Simulation summary

Compound & Space group & Functional & Conventional cell volume (Z = 4) [Å³] & Volume per atom [Å³] \\
\hline
PdNaKS2 & Cmc21, no. 36 & PET-OMat-S (machine-learned potential) & 459.1 & 22.95 \\